According to r2SCAN, KF (space group Pm-3m) has a shear modulus of 21.7 GPa, a Young's modulus of 55.7 GPa, a Poisson ratio of 0.28, a density of 3.00 g/cm³, a hydrostatic bulk modulus of 42.7 GPa and a universal anisotropy index of 2.5. Experimentally, KF (Pm-3m) has a bulk modulus of 37 GPa (B2, high-pressure phase, extrapolated to zero pressure, static compression). Experimentally, KF (Fm-3m) has a Young's modulus of 41 GPa and a Poisson's ratio of 0.28. Experimentally, KF (NaCl type, Fm-3m) has a density of 2.48 g/cm³ (293 K). Experimentally, KF (rocksalt, Fm-3m) has a shear modulus of 17 GPa. According to r2SCAN+rVV10, monoclinic YLa2CaSb4 (space group #10) has a shear modulus of 23.1 GPa, a Young's modulus of 60.5 GPa, a Poisson ratio of 0.31, a density of 5.66 g/cm³, a hydrostatic bulk modulus of 53.6 GPa and a universal anisotropy index of 3.1. At the r2SCAN+rVV10 level, monoclinic C12H10N4O2 (space group #14) shows a shear modulus of 8.0 GPa, a Young's modulus of 20.6 GPa, a Poisson ratio of 0.30, a density of 1.62 g/cm³, a hydrostatic bulk modulus of 15.9 GPa and a universal anisotropy index of 2.6. According to r2SCAN, orthorhombic ZnBaF4 (space group #36) has a shear modulus of 27.4 GPa, a Young's modulus of 71.5 GPa, a Poisson ratio of 0.31, a density of 5.21 g/cm³, a hydrostatic bulk modulus of 57.7 GPa and a universal anisotropy index of 0.75. At the r2SCAN level, CaAl2O4 (space group P21) shows a shear modulus of 50 GPa and a Young's modulus of 126 GPa. At the r2SCAN level, trigonal AlZnYGe2 (space group #156) shows a shear modulus of 47.4 GPa, a Young's modulus of 119 GPa, a Poisson ratio of 0.25, a density of 5.30 g/cm³, a hydrostatic bulk modulus of 79.3 GPa and a universal anisotropy index of 0.41. According to r2SCAN+rVV10, orthorhombic Ag2BaAsSe4 (space group #23) has a shear modulus of 10.2 GPa, a Young's modulus of 28.2 GPa, a Poisson ratio of 0.38, a density of 5.77 g/cm³, a hydrostatic bulk modulus of 37.4 GPa and a universal anisotropy index of 1.5. At the r2SCAN+rVV10 level, orthorhombic SnSr2S4 (space group #62) shows a shear modulus of 13.5 GPa, a Young's modulus of 36.3 GPa, a Poisson ratio of 0.34, a density of 3.33 g/cm³, a hydrostatic bulk modulus of 36.9 GPa and a universal anisotropy index of 0.56. Experiment gives SnSr2S4 (orthorhombic) a density of 3.76 g/cm³ (calculated from X-ray cell). According to r2SCAN, HfMnPt6 (space group P4/mmm) has a shear modulus of 97.2 GPa, a Young's modulus of 256 GPa, a Poisson ratio of 0.32, a density of 18.7 g/cm³, a hydrostatic bulk modulus of 236 GPa and a universal anisotropy index of 0.34. At the r2SCAN level, K2CuMn2(SH)S3 (space group Pmc21) shows a shear modulus of 11 GPa and a Young's modulus of 29 GPa. At the r2SCAN+rVV10 level, tetragonal La2CaO2 (space group #139) shows a shear modulus of 20.5 GPa, a Young's modulus of 50.2 GPa, a Poisson ratio of 0.23, a density of 3.87 g/cm³, a hydrostatic bulk modulus of 27.2 GPa and a universal anisotropy index of 1.5. According to r2SCAN, triclinic Al4Tl8Si2Te3Se11 (space group #1) has a shear modulus of 6 GPa and a Young's modulus of 15 GPa. According to r2SCAN, tetragonal CoGdC (space group #131) has a shear modulus of 55.1 GPa, a Young's modulus of 145 GPa, a Poisson ratio of 0.31, a density of 8.06 g/cm³, a hydrostatic bulk modulus of 128 GPa and a universal anisotropy index of 2.0. According to r2SCAN, tetragonal Sn4Au3Ba2As (space group #115) has a shear modulus of 21.9 GPa, a Young's modulus of 58.7 GPa, a Poisson ratio of 0.34, a density of 8.80 g/cm³, a hydrostatic bulk modulus of 62.0 GPa and a universal anisotropy index of 0.20. At the r2SCAN level, Li2SrNpF8 (space group C2) shows a shear modulus of 25.3 GPa, a Young's modulus of 67.8 GPa, a Poisson ratio of 0.34, a density of 5.18 g/cm³, a hydrostatic bulk modulus of 68.0 GPa and a universal anisotropy index of 1.0. According to r2SCAN, orthorhombic Hf3C2N (space group #71) has a shear modulus of 207 GPa and a Young's modulus of 491 GPa. According to r2SCAN, tetragonal Pd2Sc3 (space group #123) has a shear modulus of 40.6 GPa, a Young's modulus of 107 GPa, a Poisson ratio of 0.31, a density of 5.96 g/cm³, a hydrostatic bulk modulus of 95.5 GPa and a universal anisotropy index of 0.04. According to r2SCAN, tetragonal NiCo2Nb (space group #123) has a shear modulus of 130 GPa, a Young's modulus of 328 GPa, a Poisson ratio of 0.27, a density of 9.42 g/cm³, a hydrostatic bulk modulus of 234 GPa and a universal anisotropy index of 0.36. At the r2SCAN level, hexagonal NiYP (space group #194) shows a shear modulus of 67.3 GPa, a Young's modulus of 173 GPa, a Poisson ratio of 0.28, a density of 5.87 g/cm³, a hydrostatic bulk modulus of 128 GPa and a universal anisotropy index of 0.23. According to r2SCAN, Ti3FeNi2 (space group P4/mmm) has a shear modulus of 49.1 GPa, a Young's modulus of 133 GPa, a Poisson ratio of 0.36, a density of 6.59 g/cm³, a hydrostatic bulk modulus of 153 GPa and a universal anisotropy index of 0.22. According to r2SCAN, tetragonal CuEu2O4 (space group #139) has a shear modulus of 71.8 GPa, a Young's modulus of 186 GPa, a Poisson ratio of 0.29, a density of 7.95 g/cm³, a hydrostatic bulk modulus of 145 GPa and a universal anisotropy index of 1.2. According to r2SCAN, orthorhombic ZrPbO3 (space group #32) has a shear modulus of 57.3 GPa, a Young's modulus of 148 GPa, a Poisson ratio of 0.30, a density of 7.83 g/cm³, a hydrostatic bulk modulus of 121 GPa and a universal anisotropy index of 0.26. In the lab, ZrPbO3 (Pbam) shows a density of 8.3 g/cm³. In the lab, ZrPbO3 (orthorhombic perovskite, Pbam) shows a bulk modulus of 154 GPa. According to r2SCAN+rVV10, rhombohedral AgSb2Te4 (space group #166) has a shear modulus of 16 GPa and a Young's modulus of 41 GPa. According to r2SCAN+rVV10, cubic LaSr3Ge4O12 (space group #229) has a shear modulus of 121 GPa and a Young's modulus of 301 GPa.